DFT results

We ran DFT-PBEsol on Fe$_2$NiZnC (P4/mmm) and found that its volume of the conventional unit cell is 51.74 Å³, its number of formula units Z is 1 and its volume per atom is 10.35 Å³.

We ran MS2 on HfPd2O6 (P-31m) and found that its volume of the unit cell is 99.73 Å³ and its number of formula units Z is 1.

We ran OFR2 on Hf$_2$NiAl$_3$ (R$\bar{3}$m) and found that its unit cell volume (hexagonal axes, 18 atoms) is 285.5 Å³.

We ran DFT-r2SCAN on Na$_3$UN$_3$ (I4/mcm) and found that its unit cell volume is 411.3 Å³ and its number of atoms in the cell is 28.

When La$_4$FeCo$_2$NiSi$_4$ (P$\bar{4}$2m) is calculated with DFT-r2SCAN, the cell volume V (12 atoms) is 242.3 Å³.

When zinc-blende Si$_{0.5}$Ge$_{0.5}$ is calculated with Tersoff (force field), the unit cell volume (8 atoms) is 170.2 Å³.

We ran r²SCAN+rVV10 on Ho$_2$LuAlS$_6$ (R3) and found that its volume of the unit cell (hexagonal axes, 30 atoms) is 669.3 Å³.

We ran DFT-r2SCAN on NbRu$_5$Al$_4$ (P4/mmm) and found that its conventional cell volume (Z = 1) is 138.5 Å³.

When TlNiUTe3 (Cmcm) is calculated with r²SCAN+rVV10, the volume of the conventional unit cell (24 atoms) is 718.3 Å³.

We ran PBE+U on MnCoPt$_2$O$_6$ (Cmmm) and found that its conventional cell volume is 231.8 Å³, its number of atoms in the cell is 20 and its volume per atom is 11.59 Å³.

When Cs2RbKI4 (Cmmm) is calculated with DFT-HSE06, the conventional cell volume (16 atoms) is 876.0 Å³.

We ran DFT-r2SCAN on Zr$_6$AgIn (Pm$\bar{3}$) and found that its unit cell volume (8 atoms) is 174.5 Å³.

When TaAs (P$\bar{6}$2m) is calculated with MACE-MPA-0 (machine-learned potential), the unit cell volume (6 atoms) is 120.0 Å³.

When AgTe$_2$Se (I4/mmm) is calculated with DFT-r2SCAN, the unit cell volume (8 atoms) is 207.1 Å³.

When rock-salt TaC (Fm$\bar{3}$m) is calculated with DFT-PBEsol, the cell volume V is 87.73 Å³ and the number of atoms in the cell is 8.

When MgZnCd$_2$STe$_3$ (Pm) is calculated with DFT-PBEsol, the unit cell volume is 237.1 Å³ and the number of formula units Z is 1.

When KNaPuCl$_6$ (Cm) is calculated with MACE-MPA-0 (machine-learned potential), the unit cell volume (18 atoms) is 608.6 Å³.

We ran DFT-r2SCAN on EuWO$_4$ (I4$_1$/a) and found that its cell volume is 339.6 Å³ and its number of atoms in the cell is 24.

When Cd$_6$SSe$_4$Te (P3m1) is calculated with DFT-PBEsol, the unit cell volume (Z = 1) is 272.6 Å³.

When antiperovskite Ca$_3$NBi is calculated with DFT-r2SCAN, the cell volume is 117.3 Å³ and the number of atoms in the cell is 5.

When Ge$_3$O$_5$ (P2$_1$/c) is calculated with DFT-r2SCAN, the unit-cell volume (Z = 4) is 371.8 Å³ and the volume per atom is 11.62 Å³.

We ran MACE-MPA-0 (machine-learned potential) on Ni$_4$CuAg (P$\bar{1}$) and found that its conventional cell volume (6 atoms) is 73.19 Å³.

We ran DFT-PBEsol on chalcopyrite CuInSe$_2$ and found that its unit cell volume (Z = 4) is 385.1 Å³.

When TaSn$_2$Pt$_2$Te$_{10}$ (C2/m) is calculated with r²SCAN+D3(BJ), the unit cell volume (Z = 2) is 845.5 Å³ and the volume per atom is 28.18 Å³.

We ran r²SCAN+SOC on Mg$_3$PtCu$_2$ (P4/mmm) and found that its unit cell volume is 91.61 Å³ and its number of formula units Z is 1.

We ran DFT-r2SCAN on ZrNiSi (F-43m) and found that its cell volume V is 194.4 Å³ and its number of atoms in the cell is 12.

When BaLaMgRuO$_6$ (I$\bar{4}$) is calculated with r²SCAN+rVV10, the unit-cell volume is 250.6 Å³ and the number of formula units Z is 2.

We ran DFT-r2SCAN on Rb$_2$Ir$_3$S$_6$ (C2/m) and found that its volume of the unit cell is 500.9 Å³, its number of atoms in the cell is 22 and its volume per atom is 22.77 Å³.

We ran r²SCAN+U+rVV10 on MnSb$_2$F$_8$ (C2/m) and found that its cell volume is 321.6 Å³ and its number of atoms in the cell is 22.

When MgYPd$_5$P$_2$ (P4/mmm) is calculated with DFT-r2SCAN, the unit cell volume (9 atoms) is 142.2 Å³.

We ran DFT-r2SCAN on HfZr$_2$TiPt$_4$ (Pm) and found that its volume of the conventional unit cell (8 atoms) is 146.4 Å³.

We ran r²SCAN+U on Y$_3$GaO$_6$ (R$\bar{3}$) and found that its unit cell volume (hexagonal axes) is 807.0 Å³, its number of formula units Z is 6 and its volume per atom is 13.45 Å³.